Calculated properties

When hexagonal FeInO3 is calculated with r2SCAN + spin-orbit coupling, the MAE per unit volume is 1.08 MJ/m³ and the magnetocrystalline anisotropy (MCA) is 0.40 meV per magnetic atom.
When MnGa2S4 (Pm) is calculated with r2SCAN + spin-orbit coupling, the MAE per unit volume is 0.049 MJ/m³ and the magnetocrystalline anisotropy (MCA) is 0.047 meV per magnetic atom.
When MnTeO4 (P2/c) is calculated with r2SCAN + spin-orbit coupling, the MAE per unit volume is 0.20 MJ/m³ and the magnetocrystalline anisotropy (MCA) is 0.087 meV per magnetic atom.
We ran r2SCAN + spin-orbit coupling on Pt2CrS6 (C2/m) and found that its MAE per unit volume is 0.56 MJ/m³, its magnetocrystalline anisotropy (MCA) is 0.60 meV per magnetic atom and its total spin magnetisation (μ₀M_spin) is 0.17 T.
When CoNi2 (C2/m) is calculated with r2SCAN + spin-orbit coupling, the MAE per unit volume is 0.21 MJ/m³, the magnetocrystalline anisotropy (MCA) is 0.014 meV per magnetic atom, the magnetic anisotropy field H_K is 0.44 T, the magnetic hardness parameter √(K/(μ₀M_s²)) is 0.43, the BH_max limit is 264 kJ/m³ and the total spin magnetisation (μ₀M_spin) is 1.20 T.
We ran r2SCAN + spin-orbit coupling on FeNi (C2/m) and found that its MAE per unit volume is 0.29 MJ/m³, its magnetocrystalline anisotropy (MCA) is 0.020 meV per magnetic atom, its magnetic anisotropy field H_K is 0.39 T, its magnetic hardness parameter √(K/(μ₀M_s²)) is 0.33, its BH_max limit is 450 kJ/m³ and its total spin magnetisation (μ₀M_spin) is 1.83 T. In experiments on FeNi (L1_0, P4/mmm), the magnetic anisotropy constant is 1.3 MJ/m³ (298 K). In experiments on FeNi (fcc, Fm-3m), the saturation magnetisation is 1.6 T.
When NiAs-type CrSb (P63/mmc) is calculated with r2SCAN + spin-orbit coupling, the MAE per unit volume is 1.35 MJ/m³ and the magnetocrystalline anisotropy (MCA) is 0.35 meV per magnetic atom.
When Hf3VGa2N2 (P3m1) is calculated with r2SCAN + spin-orbit coupling, the MAE per unit volume is -0.35 MJ/m³ and the magnetocrystalline anisotropy (MCA) is -0.26 meV per magnetic atom.
When Cr2SiO4 (Fddd) is calculated with r2SCAN + spin-orbit coupling, the MAE per unit volume is 1.18 MJ/m³ and the magnetocrystalline anisotropy (MCA) is 0.28 meV per magnetic atom.
When MnPdPt2 (I4/mmm) is calculated with r2SCAN + spin-orbit coupling, the MAE per unit volume is 8.08 MJ/m³ and the magnetocrystalline anisotropy (MCA) is 3.0 meV per magnetic atom.
When NiPdPt2 (P4/mmm) is calculated with r2SCAN + spin-orbit coupling, the MAE per unit volume is 2.76 MJ/m³, the magnetocrystalline anisotropy (MCA) is 0.98 meV per magnetic atom, the magnetic anisotropy field H_K is 20 T, the magnetic hardness parameter √(K/(μ₀M_s²)) is 5.38, the BH_max limit is 24 kJ/m³ and the total spin magnetisation (μ₀M_spin) is 0.35 T.
We ran r2SCAN + spin-orbit coupling on CsMnAs (P4/nmm) and found that its MAE per unit volume is 0.47 MJ/m³ and its magnetocrystalline anisotropy (MCA) is 0.25 meV per magnetic atom.
When YFe2Co9 (P4/mbm) is calculated with r2SCAN + spin-orbit coupling, the MAE per unit volume is -0.57 MJ/m³, the magnetocrystalline anisotropy (MCA) is -0.048 meV per magnetic atom and the total spin magnetisation (μ₀M_spin) is 1.65 T.
We ran r2SCAN + spin-orbit coupling on FeAl(BO3)2 (R-3) and found that its MAE per unit volume is 0.098 MJ/m³ and its magnetocrystalline anisotropy (MCA) is 0.052 meV per magnetic atom.
We ran r2SCAN + spin-orbit coupling on dittmarite-type KMnPO4·H2O and found that its MAE per unit volume is 0.031 MJ/m³ and its magnetocrystalline anisotropy (MCA) is 0.023 meV per magnetic atom.
We ran r2SCAN + spin-orbit coupling on V6InSb (Pm-3) and found that its MAE per unit volume is 0.17 MJ/m³ and its magnetocrystalline anisotropy (MCA) is 0.023 meV per magnetic atom.
We ran r2SCAN + spin-orbit coupling on Sr3Fe2IrO9 (P-3m1) and found that its MAE per unit volume is 2.88 MJ/m³ and its magnetocrystalline anisotropy (MCA) is 1.1 meV per magnetic atom.
When Ta6Fe5Co (Immm) is calculated with r2SCAN + spin-orbit coupling, the MAE per unit volume is 0.097 MJ/m³, the magnetocrystalline anisotropy (MCA) is 0.017 meV per magnetic atom and the total spin magnetisation (μ₀M_spin) is 0.45 T.
When MgCoO3 (P-1) is calculated with r2SCAN + spin-orbit coupling, the MAE per unit volume is 0.71 MJ/m³ and the magnetocrystalline anisotropy (MCA) is 0.21 meV per magnetic atom.
When Ca2AlF8 (C2/m) is calculated with r2SCAN + spin-orbit coupling, the MAE per unit volume is 0.015 MJ/m³, the magnetocrystalline anisotropy (MCA) is 0.0063 meV per magnetic atom and the total spin magnetisation (μ₀M_spin) is 0.08 T.
When Li4GaRuO6 (C2) is calculated with r2SCAN + spin-orbit coupling, the MAE per unit volume is 0.58 MJ/m³ and the magnetocrystalline anisotropy (MCA) is 0.38 meV per magnetic atom.
When Co5RuAl6 (Cmmm) is calculated with r2SCAN + spin-orbit coupling, the MAE per unit volume is 0.11 MJ/m³ and the magnetocrystalline anisotropy (MCA) is 0.024 meV per magnetic atom.
When Ni6ZnIn (P4/mmm) is calculated with r2SCAN + spin-orbit coupling, the MAE per unit volume is 0.067 MJ/m³, the magnetocrystalline anisotropy (MCA) is 0.0066 meV per magnetic atom, the magnetic anisotropy field H_K is 0.56 T, the magnetic hardness parameter √(K/(μ₀M_s²)) is 0.97, the BH_max limit is 18 kJ/m³ and the total spin magnetisation (μ₀M_spin) is 0.30 T.
When InCrCl6 (C2) is calculated with r2SCAN + spin-orbit coupling, the MAE per unit volume is 0.0070 MJ/m³ and the magnetocrystalline anisotropy (MCA) is 0.0084 meV per magnetic atom.
When RbFe(CO3)2 (R-3) is calculated with r2SCAN + spin-orbit coupling, the MAE per unit volume is 0.026 MJ/m³ and the magnetocrystalline anisotropy (MCA) is 0.021 meV per magnetic atom.
We ran r2SCAN + spin-orbit coupling on Ti2FeCo3 (P-3m1) and found that its MAE per unit volume is 0.16 MJ/m³, its magnetocrystalline anisotropy (MCA) is 0.019 meV per magnetic atom, its magnetic hardness parameter √(K/(μ₀M_s²)) is 0.44, its BH_max limit is 192 kJ/m³ and its total spin magnetisation (μ₀M_spin) is 1.00 T.
We ran r2SCAN + spin-orbit coupling on Mn2CoRu (P4/mmm) and found that its MAE per unit volume is 0.58 MJ/m³, its magnetocrystalline anisotropy (MCA) is 0.060 meV per magnetic atom, its magnetic anisotropy field H_K is 0.85 T, its magnetic hardness parameter √(K/(μ₀M_s²)) is 0.50, its BH_max limit is 573 kJ/m³ and its total spin magnetisation (μ₀M_spin) is 1.70 T.
We ran r2SCAN + spin-orbit coupling on LaIr2O6 (P-31m) and found that its MAE per unit volume is 9.35 MJ/m³ and its magnetocrystalline anisotropy (MCA) is 3.6 meV per magnetic atom.
We ran r2SCAN + spin-orbit coupling on VRh2Zn (Fm-3m) and found that its MAE per unit volume is -0.34 MJ/m³, its magnetocrystalline anisotropy (MCA) is -0.22 meV per magnetic atom and its total spin magnetisation (μ₀M_spin) is 0.20 T.
When RhPt2Ag (R-3m) is calculated with r2SCAN + spin-orbit coupling, the MAE per unit volume is 5.05 MJ/m³, the magnetocrystalline anisotropy (MCA) is 1.9 meV per magnetic atom, the magnetic anisotropy field H_K is 52 T, the magnetic hardness parameter √(K/(μ₀M_s²)) is 10.27, the BH_max limit is 12 kJ/m³ and the total spin magnetisation (μ₀M_spin) is 0.25 T.
We ran r2SCAN + spin-orbit coupling on Fe5Rh6Cu (Cmmm) and found that its MAE per unit volume is 0.29 MJ/m³, its magnetocrystalline anisotropy (MCA) is 0.057 meV per magnetic atom, its magnetic anisotropy field H_K is 0.43 T, its magnetic hardness parameter √(K/(μ₀M_s²)) is 0.36, its BH_max limit is 425 kJ/m³ and its total spin magnetisation (μ₀M_spin) is 1.67 T.
We ran r2SCAN + spin-orbit coupling on TaCrB4 (Immm) and found that its MAE per unit volume is 0.36 MJ/m³ and its magnetocrystalline anisotropy (MCA) is 0.12 meV per magnetic atom.